Simulation summary

Cd2Zn3Se5 in I-4m2 by DFT (r2SCAN) → softest optical mode frequency at q = 0 (negative if unstable) 37.66 cm^-1, ε_∞ (isotropic average) 6.514, mean long-wavelength refractive index 2.552
LuCuOTe in P4/nmm, #129 by HISS → softest optical mode frequency at q = 0 (negative if unstable) 43.50 cm^-1
Li₄AgAu₃Se₄ in C2/m, #12 by DFT (PBEsol) → softest optical mode frequency at q = 0 (negative if unstable) -32.23 cm^-1, ε_∞ (isotropic average) 6.911, mean long-wavelength refractive index 2.629
MnIrZn₄ in Immm, #71 by DFT (PBEsol) (remark: not the ground state) → softest optical mode frequency at q = 0 (negative if unstable) 45.56 cm^-1
CsClF6 in R-3, -0.8% biaxial strain in the (0001) plane by r2SCAN+D3(BJ)-ATM → softest optical mode frequency at q = 0 (negative if unstable) 73.34 cm^-1, ε_∞ (isotropic average) 2.479, mean long-wavelength refractive index 1.575, optical birefringence (extraordinary minus ordinary) 0.012
Cu2ZnGeTe4 in I-42m, -4.5% uniaxial strain along [110], other dimensions held by DFT (PBEsol) → softest optical mode frequency at q = 0 (negative if unstable) 45.43 cm^-1
Ti₂VSi₃ in Amm2, #38, (100) biaxial strain, ε = -1.6% by DFT (PBEsol) → softest optical mode frequency at q = 0 (negative if unstable) 163.1 cm^-1
CsHgBiF₆ in P3, #143 by DFT (PBEsol) → softest optical mode frequency at q = 0 (negative if unstable) 17.45 cm^-1, ε_∞ (isotropic average) 3.494, mean long-wavelength refractive index 1.869, optical birefringence (extraordinary minus ordinary) 0.102